Compound	Space group	Method	Result
Sc₅YSiSe₃S₂	#8	DFT (PBEsol)	unit cell volume (24 atoms) 468.2 Å³
GaY₂₇B₅₃	#187	r2SCAN meta-GGA	unit cell volume (81 atoms) 996.3 Å³
Pb3Sn2S5	Immm	AM05	unit cell volume (Z = 2) 502.2 Å³
Sr2HgGe	Fm-3m	SOGGA11-X	cell volume (16 atoms) 488.3 Å³
AgSrAs	#194	r2SCAN meta-GGA	unit-cell volume 149.4 Å³; number of atoms in the cell 6; volume per atom 24.90 Å³
Zn₄PtNi₁₅	#123	r2SCAN meta-GGA	unit cell volume (Z = 1) 223.6 Å³
AuLaBaTe₃	#63	DFT (PBEsol)	unit-cell volume (Z = 4) 778.6 Å³; volume per atom 32.44 Å³
AuS	#186	SevenNet-0 (machine-learned potential)	cell volume 92.10 Å³; number of formula units Z 2
BeCdSe₂	#33	r2SCAN meta-GGA	volume of the unit cell (16 atoms) 355.7 Å³; volume per atom 22.23 Å³
PS₂	#12	SCAN+rVV10	unit cell volume 232.2 Å³; number of atoms in the cell 12
H₃AsO₃	#147	r2SCAN+rVV10	unit-cell volume (Z = 2) 183.0 Å³
ZnNi2AuN	P4/mmm	r2SCAN meta-GGA	cell volume V 58.30 Å³; number of atoms in the cell 5
TiGeO₄	#65	r2SCAN meta-GGA	cell volume V (Z = 2) 119.1 Å³
Mg4InNbO8	I-4	DFT (PBE)	unit cell volume (Z = 2) 393.7 Å³
Sr2PtAg	R3m	HSE06 hybrid DFT	conventional cell volume (hexagonal axes, 12 atoms) 426.1 Å³; volume per atom 35.51 Å³
AlScN₂	#123	DFT (PBEsol)	cell volume 39.79 Å³; number of formula units Z 1; volume per atom 9.948 Å³
Pb₂HgMgP₄	#82	PBEsol+D3	unit-cell volume (16 atoms) 413.0 Å³
CaGeTe₂	#123	r2SCAN meta-GGA	unit cell volume 119.7 Å³; number of atoms in the cell 4
NaCuZrS3	Cmcm	r2SCAN meta-GGA	cell volume 468.0 Å³; number of formula units Z 4
Hf2RuRh	P4/mmm	BLYP	cell volume 71.84 Å³; number of formula units Z 1; volume per atom 17.96 Å³
Ba2HfO4	I4/mmm	PET-MAD-S 1.6 (machine-learned potential)	volume of the unit cell 233.6 Å³; number of formula units Z 2
InCdAgSe₃	#8	PET-OMat-S (machine-learned potential)	unit cell volume (12 atoms) 352.1 Å³
cubic HfO₂	-	CHGNet 0.3.0 (machine-learned potential)	volume of the conventional unit cell (12 atoms) 130.5 Å³
NiCo	#123	PET-OMat-S (machine-learned potential)	conventional cell volume (6 atoms) 64.80 Å³; volume per atom 10.80 Å³